At the r²SCAN+rVV10 level, monoclinic Al4P6S18 (C2, #5) shows a phonon thermal conductivity κph in the direction where it is highest, from the Boltzmann equation with r2SCAN at room temperature of 7.92 W/(m K).